At the DFT (r2SCAN) level, Sc4RhGa2Al in R-3m shows a field gradient Vzz (Al) of -0.45 ×10²¹ V/m², a field gradient's asymmetry (Al) of 0.00, a quadrupole coupling size (Al) of 1.61 MHz and a highest NQR line (Al) of 0.483 MHz. At the r2SCAN+U level, Mg2NiTa2O8 in C2/c shows a rms displacement along one axis at 0 K (Mg) of 0.050 Å, a rms displacement along one axis at 0 K (Ni) of 0.040 Å, a rms displacement along one axis at 0 K (Ta) of 0.027 Å and a rms displacement along one axis at 0 K (O) of 0.053 Å. According to r2SCAN+U, monoclinic BaVAs2O8 in C2/m, No. 12 has a bulk over shear modulus of 1.44, a longitudinal sound speed of 5.03 km/s, a transverse sound speed of 3.02 km/s, a mean sound speed of 3.34 km/s, a Debye temperature of 409 K and a minimum lattice thermal conductivity of 1.0 W/(m K). According to r2SCAN+rVV10, trigonal HgNpS2O8 in P-3m1, No. 164 has a volume of 17.1 Å³ per atom. According to r2SCAN with HSE06 band edges, As incorporated on the Ge sublattice (As_Ge) in monoclinic GeSe2O6 in P2_1/c, No. 14 has a zero phonon line (hole capture at charge -1) of 3.43 eV, a relaxation energy (hole capture at charge -1) of 1.17 eV, a mean phonon energy (hole capture at charge -1) of 64 meV, a lower bound on the Huang Rhys factor (hole capture at charge -1) of 18.3, a classical barrier to nonradiative capture (hole capture at charge -1) of 1.08 eV and an emission peak if radiative (hole capture at charge -1) of 2.25 eV. At the hybrid DFT (HSE06) level, Rb2Np3RuO12 in R-3m shows a computed band gap of 1.45 eV. According to hybrid DFT (HSE06), monoclinic CaLi2At4 in C2/m, No. 12 has a computed least direct gap of 3.58 eV, a computed band gap with spin-orbit coupling of 2.62 eV and a computed least direct gap with spin-orbit coupling of 2.62 eV. At the DFT (r2SCAN) level, monoclinic Li3InP2O8 in C2/m, No. 12 shows an energy above hull of 19 meV/atom, a cohesive energy of 5.04 eV/atom and a density of 3.81 g/cm³. At the hybrid DFT (HSE06) level, a N–In defect pair (N_O–In_Sn) in rutile tin(IV) oxide in P4_2/mnm, No. 136 shows a binding energy (positive if they attract) (In_Sn(-1) + N_O(0) → In_Sn–N_O(-1)) of -0.10 eV. According to r2SCAN+rVV10 shifted to the HSE06 gap, Sr2Sb2Se5 in Ima2 has a refractive index at long wavelengths of 3.22, an electronic permittivity of 10.4, a refractive index at 589 nm of 3.09, a birefringence at long wavelengths of 0.328, a birefringence at 589 nm of 1.305 and an onset of direct absorption at 1 per μm of 0.88 eV. According to r2SCAN with independent particles and HSE06's gap, where absorption reaches 1 per μm, monoclinic Bi2Te4O11 in C2/c, No. 15 (gap: HSE06, wavelength: 589, thickness: 500) (remark: by direct transitions alone, 0.16 eV above the indirect gap) has a photon energy at which absorption reaches 1 per μm of 4.31 eV. According to r2SCAN+rVV10 with HSE06 band edges, a Se-site vacancy (V_Se) in tetragonal ordered CdTe0.25Se0.25S0.5 in I-42m, No. 121 (in the growth limit that most favours this defect) (remark: further charges may be stable) has a formation energy with Fermi level at valence band top (charge +2) of -0.32 eV, a formation energy with Fermi level at valence band top (charge +1) of 0.76 eV and a formation energy with Fermi level at valence band top (charge 0) of 1.34 eV. At the DFT (r2SCAN) level, hexagonal copper (Cu) in P6/mmm, No. 191 shows a reflectance (450 nm) of 65 %, a reflectance (550 nm) of 70 %, a reflectance (633 nm) of 69 % and a reflectance (650 nm) of 69 %. According to DFT (r2SCAN), orthorhombic GaCuSeTe in I2_12_12_1, No. 24 ((100) plane strained biaxially by +1.6%) has a lowest optical phonon at the zone centre (negative if imaginary) of 61.06 cm⁻¹. At the r2SCAN+U level, monoclinic MnCa4O5 in C2/m, No. 12 (remark: without LO-TO splitting) shows a highest zone-center phonon frequency of 488 cm⁻¹. According to r2SCAN+U, monoclinic chromium(III) vanadate (CrVO4) in P2_1, No. 4 has an elastic constant (C46) of 4.0 GPa. At the DFT (r2SCAN) level, orthorhombic CrMo3 in Immm, No. 71 (remark: without LO-TO splitting) shows a highest zone-center phonon frequency of 285 cm⁻¹. According to hybrid DFT (HSE06), a C–C defect pair (C_Si–C_Si) in quartz (silicon(IV) oxide) in P3_221, No. 154 (remark: C_Si–C_Si(0) may not be converged) has a transition level above valence band (+1/0) of 2.50 eV and a transition level below conduction band (+1/0) of 5.28 eV. According to r2SCAN+rVV10, monoclinic C14H18Br4GeN2 in C2/m, No. 12 has a density of 2.32 g/cm³. According to DFT-PBEsol, Li incorporated on the Al sublattice (Li_Al) in B2 AlPd (1 in every 16 substituted) (remark: doubtful) has a substitution energy of 0.03 eV. At the DFT (r2SCAN) level, orthorhombic La3TlO6 in Cmc2_1, No. 36 shows a computed band gap of 2.17 eV. According to hybrid DFT (HSE06), N incorporated on the O sublattice (N_O) in monoclinic rubidium tantalate in C2/m, No. 12 (lattice site 4i, frac. coords [0.12, 0, 0.45]) (remark: further charges may be stable) has a transition level above valence band (+3/+2) of 1.81 eV, a transition level below conduction band (+3/+2) of 3.32 eV, a transition level above valence band (+2/+1) of 1.86 eV, a transition level below conduction band (+2/+1) of 3.27 eV, a transition level above valence band (+1/-1) of 1.98 eV and a transition level below conduction band (+1/-1) of 3.15 eV. At the DFT (r2SCAN) level, monoclinic CsCl2 in C2/m, No. 12 shows a static dielectric constant of 9.2. According to DFT (r2SCAN), trigonal In2Rb2As2O7 in P-3m1, No. 164 has a volume of 21.4 Å³ per atom. At the DFT (r2SCAN) level, monoclinic Au5Ag4Pd2 in C2/m, No. 12 shows a nearest neighbours (Ag–Au) of 2.78 Å, a nearest neighbours (Pd–Au) of 2.80 Å and a nearest neighbours (Au–Au) of 2.83 Å. According to DSH, tetragonal CdNa2GeSe4 in I-4, No. 82 has a computed widest gap near the Fermi level of 3.236 eV and a computed gap between filled and empty levels of 3.236 eV. At the r2SCAN+rVV10 level, tetragonal Rh5As2 in P4/mmm, No. 123 shows a net magnetic moment of 0.00 μB per atom. According to DFT (r2SCAN), trigonal Al2Zn in P-3m1, No. 164 has a states at the Fermi level per eV per atom of its element (Zn 3d) of 0.014 and a states at the Fermi level per eV per atom of its element (Al 3p) of 0.25. At the r2SCAN+rVV10 level, monoclinic Bi2In3Mg2 in C2/m, No. 12 shows a density of 7.18 g/cm³. At the r2SCAN+U level, PrFeO3 in Pnma (remark: 4f levels left out; 4f moments left out) shows a gap slope with pressure of 0.7 meV/GPa, a computed gap slope with log volume of -0.12 eV, a computed least direct gap slope with log volume of -0.12 eV, a log moment slope with log volume of 0.12 and a hydrostatic bulk modulus of 179 GPa. According to rev-vdW-DF2, monoclinic Rh3Y2LaC6 in C2, No. 5 has a density of states within about 0.4 eV of the Fermi level of 0.212 states/eV per atom. At the SevenNet-l3i5 (machine-learned potential) level, Zn2SnHfO6 in R3 (remark: without LO-TO splitting) shows a highest zone-center phonon frequency of 698 cm⁻¹.